DFT results

BaGa₂O₄ (barium gallate) (P6₃22, no. 182) was studied in HSE06+BSE, where its refractive index at 589 nm including excitonic effects equals 1.912.

Within G0W0+BSE, monoclinic zirconia (P2₁/c, no. 14) ([010]–[100] shear strain: +1.5%) is found to have a refractive index at 589 nm including excitonic effects of 2.291. Experimentally, unstrained ZrO2 (baddeleyite, P21/c) has a refractive index of 2.19 (mineral, biaxial).

YbKBr₃ (Pm-3m, no. 221) ((111) plane strained biaxially by +0.75%) was studied in HSE06+BSE, where its refractive index at 589 nm including excitonic effects equals 1.877.

RuMg₂H₆ (Fm-3m, no. 225) (ε_[111] = -2%, uniaxial) was studied in HSE06+BSE, where its refractive index at 589 nm including excitonic effects equals 2.412.